| compound | space group | system | method | result |
|---|---|---|---|---|
| MoMnGa | I4mm | - | DFT (r2SCAN) | energy above hull 144 meV/atom; cohesive energy 3.96 eV/atom; states at Fermi level 0.53 per eV per atom; unenhanced Sommerfeld coefficient 3.75 mJ/(mol K²); density 8.51 g/cm³ |
| intermetallic Ti3CrIr12 | P4/mmm, tetragonal | - | DFT (r2SCAN) | energy above hull 5 meV/atom; cohesive energy 7.08 eV/atom; states at Fermi level 0.61 per eV per atom; unenhanced Sommerfeld coefficient 22.9 mJ/(mol K²); density 18.36 g/cm³; formation energy with spin-orbit coupling -0.643 eV/atom |
| intermetallic CaRuGa4 | Pmma, orthorhombic | - | DFT (r2SCAN) | energy above hull 82 meV/atom; cohesive energy 3.73 eV/atom; states at Fermi level 0.47 per eV per atom; unenhanced Sommerfeld coefficient 6.60 mJ/(mol K²); density 6.35 g/cm³ |
| TeO3 | R-3c | at 6 GPa | DFT (r2SCAN) | lowest optical phonon at the zone centre (negative if imaginary) 232.4 cm⁻¹; mean linear thermal expansion coefficient at 300 K 5.539 10⁻⁶/K; thermal expansion coefficient across the c axis at 300 K 6.110 10⁻⁶/K; thermal expansion coefficient along the c axis at 300 K 4.397 10⁻⁶/K; mean Grüneisen parameter at 300 K 0.867; heat capacity at constant pressure at 300 K 68.92 J/(mol K) |
| intermetallic PdNiSn2 | P4mm, tetragonal | - | PBEsol+DMFT | electronic heat capacity coefficient γ 3.716 mJ/(mol K²) |
| intermetallic Sr2Au3Zn4Sn | P-4m2, tetragonal | - | DFT (r2SCAN) | energy above hull 34 meV/atom; cohesive energy 2.82 eV/atom; states at Fermi level 0.44 per eV per atom; unenhanced Sommerfeld coefficient 10.3 mJ/(mol K²); density 8.79 g/cm³; formation energy with spin-orbit coupling -0.524 eV/atom |
| HgZnSe2 | Pna21 | - | r²SCAN+rVV10 | vibrational entropy (50 K) 37.2 J/(mol K); vibrational entropy (100 K) 77.6 J/(mol K); vibrational entropy (200 K) 135.2 J/(mol K); vibrational entropy (298 K) 172.8 J/(mol K); vibrational entropy (600 K) 241.2 J/(mol K); vibrational entropy (1000 K) 291.6 J/(mol K) |
| zirconium vanadium silver nitride (Zr2VAgN) | P4/mmm, tetragonal | - | DFT (r2SCAN) | energy above hull 56 meV/atom; cohesive energy 5.53 eV/atom; states at Fermi level 0.54 per eV per atom; unenhanced Sommerfeld coefficient 6.35 mJ/(mol K²); density 7.30 g/cm³ |